Simulation summary

According to r2SCAN meta-GGA, Co4Gd3Ge13 in Pm-3n has a cell volume of 670.8 Å³, a number of atoms in the cell of 40 and a volume per atom of 16.77 Å³.

At the DFT (PBEsol) level, Pb2InAgLi4 in R-3m shows a unit cell volume (hexagonal axes, Z = 3) of 448.5 Å³.

According to DFT (PBEsol), BiIn2Sb in P2_1/m has a unit-cell volume (8 atoms) of 226.8 Å³ and a volume per atom of 28.35 Å³.

According to HSE06 hybrid DFT, CdHgZn2Te2Se2 in Cm has a conventional cell volume of 464.7 Å³ and a number of formula units Z of 2.

At the DFT (PBE) level, Sn3Si5 in Cm shows a cell volume V of 411.1 Å³, a number of formula units Z of 2 and a volume per atom of 25.69 Å³.

At the r2SCAN meta-GGA level, hilgardite-type Pb2B5O9I shows a volume of the unit cell (Z = 4) of 890.1 Å³.

According to DFT (PBEsol), rock-salt HfN in Fm-3m has a conventional cell volume of 90.94 Å³, a number of formula units Z of 4 and a volume per atom of 11.37 Å³.

At the PET-MAD-S 1.6 (machine-learned potential) level, GaInTi4C2 in R-3m shows a unit cell volume (hexagonal axes) of 343.2 Å³ and a number of formula units Z of 3.